DFT results

Task: estimate the r2SCAN+rVV10 result for AlB₂ (101̄2) on a SnO₂ (110) substrate, lattice match 2 (remark: this method failed a lab check: work of separation).
Answer: work of separation W_sep 2.04 J m⁻²

Task: estimate the r2SCAN+rVV10 result for the bixbyite-type In₂O₃ (110)/Al (001) interface (remark: this method failed its lab check).
Answer: work of separation W_sep 1.73 J m⁻², work of adhesion (capped at twice the metal surface energy) 1.73 J m⁻² and Young's contact angle 63 degrees

Q: What does r2SCAN+rVV10 give for the anatase-type TiO₂ (101)/Ga (010) interface (remark: this method failed a lab check: a work of adhesion's change between two substrates)?
A: The work of separation W_sep is 0.69 J m⁻², the work of adhesion (capped at twice the metal surface energy) is 0.69 J m⁻² and the Young's contact angle is 119 degrees.

Task: estimate the r2SCAN+rVV10 result for Ta₂N (101̄0) on an YSi (010) substrate.
Answer: work of separation W_sep 2.35 J m⁻², minimum interfacial distance 2.37 Å and contact potential difference Φ(Ta₂N) − Φ(YSi) 1.76 eV